Crystal  Symmetry  System  Theory  Remark  Result
rhombohedral Mg₂Cd₂ZnTe₅  R3m  +1.12% shear deformation between [0001] and [11̄00]  DFT (PBEsol)  without LO-TO splitting  highest zone-center phonon 276 cm⁻¹
orthorhombic Y₂CoGe₄  Amm2  -  r2SCAN meta-GGA  -  mean Bader charge (Y) 1.67 e; mean Bader charge (Co) -0.55 e; mean Bader charge (Ge) -0.70 e
CoPdGa2  P4/mmm  -  r2SCAN meta-GGA  -  field gradient Vzz (Co) 0.27 ×10²¹ V/m²; field gradient's asymmetry (Co) 0.00; quadrupole coupling size (Co) 2.76 MHz; highest NQR line (Co) 0.591 MHz; field gradient Vzz (Pd) -0.46 ×10²¹ V/m²; field gradient's asymmetry (Pd) 0.00
cubic CoGa(111)/hexagonal CdS(101̄0)  -  -  r2SCAN+rVV10  this method failed a lab check: work of separation  work of separation 1.85 J/m²